Calculated properties

LaB12H12 (P31c) | r²SCAN | magnetisation 0.048 T